Calculated properties

[r²SCAN] Ba2Cu2SeSF2 (P4mm) (remark: signs depend on the cell's orientation): piezoelectric coefficient d15 = 2.3 pC/N, piezoelectric coefficient d31 = 0.5 pC/N, piezoelectric coefficient d33 = 0.1 pC/N
[r²SCAN] ZnLaPtAu (R3m), on the lattice of MgLaPtAu: ab-plane electron-phonon resistivity at 300 K = 18.84 μΩ cm, phonon-limited resistivity along the c axis at 300 K = 41.95 μΩ cm, λ = 0.446, electron mean free path at 300 K = 6.938 nm